Computed values

With r2SCAN, harmonic, at constant volume, we obtain for ZrSnO4 in P2/c a harmonic heat capacity at 298 K by r2SCAN of 112.8 J/(mol K). With PBEsol+DMFT at 600 K with a fixed double counting, paramagnetic, we obtain for dicobalt boride (Co2B) in I4/mcm (double counting: fixed, bands: pbesol, kelvin: 600) a paramagnet's gap by DMFT of 0.0 eV, a mass enhancement by DMFT of 1.79, an electronic heat capacity coefficient γ by DMFT, per formula unit of 32.9 mJ/(mol K²), a paramagnet's largest lasting local moment along one axis by DMFT of 0.46 μB and a largest instantaneous local moment along one axis by DMFT of 1.49 μB. Experimentally, Co2B (I4/mcm) has a band gap of 0 eV (a metal, no gap) and a Sommerfeld coefficient of 13.401 mJ/(mol K²). Calculations on NaBa2Cu3S5 in C2/m with r2SCAN, harmonic yield a vibrational entropy at 298 K by r2SCAN of 406 J/(mol K), a highest phonon at Γ without the LO shift by r2SCAN of 477 cm⁻¹, a most imaginary phonon (negative, or 0 if there is none) by r2SCAN of 0 cm⁻¹, a lowest optical phonon at Γ (negative if imaginary) by r2SCAN of 62 cm⁻¹, a mean phonon frequency by r2SCAN of 155 cm⁻¹ and a zero-point energy by r2SCAN of 28.8 meV per atom. Calculations on CePd2In4 in Pnma with r2SCAN yield an energy above hull of 0.0 meV/atom, a cohesive energy of 3.77 eV/atom, a states at Fermi level of 0.38 per eV per atom, an unenhanced Sommerfeld coefficient of 6.30 mJ/(mol K²) and a density of 8.79 g/cm³. With r2SCAN, we obtain for NiPt2 in P2_1/c an energy above hull of 39 meV/atom, a cohesive energy of 5.42 eV/atom, a states at Fermi level of 0.85 per eV per atom, an unenhanced Sommerfeld coefficient of 6.00 mJ/(mol K²), a density of 17.7 g/cm³ and a formation energy with spin-orbit coupling of -0.074 eV/atom. With r2SCAN, we obtain for SrCuGe3 in I4mm an energy above hull of 42 meV/atom, a cohesive energy of 3.80 eV/atom, a states at Fermi level of 0.20 per eV per atom, an unenhanced Sommerfeld coefficient of 2.40 mJ/(mol K²) and a density of 6.15 g/cm³. With PBEsol+DMFT, we obtain for Ca2V2N3 in C2/m an electronic heat capacity coefficient γ of 6.419 mJ/(mol K²). Calculations on CaEuRh2In4 in Amm2 with r2SCAN yield an energy above hull of 2 meV/atom, a cohesive energy of 3.74 eV/atom, a states at Fermi level of 0.60 per eV per atom, an unenhanced Sommerfeld coefficient of 11.36 mJ/(mol K²) and a density of 7.89 g/cm³.